Within G0W0@r2SCAN, CrVO4-type InVO₄ is found to have a least direct gap by G0W0 from r2SCAN of 5.37 eV and an excess of the least direct gap over the band gap by G0W0 from r2SCAN of 0.00 eV.